DFT results

We ran r²SCAN+rVV10 on C6H10Cl4N4Pt in P-1 and found that its cell volume V (25 atoms) is 303.7 Å³.
When BiLi3BrCl5 in P1 is calculated with PBEsol, the cell volume V (Z = 1) is 226.4 Å³.
When AgAlO3 in Pm-3m is calculated with MACE-MPA-0 (machine-learned potential), the cell volume V (5 atoms) is 64.67 Å³.
We ran r2SCAN on Mn7Pd9 in I4/mmm and found that its cell volume V (32 atoms) is 473.0 Å³.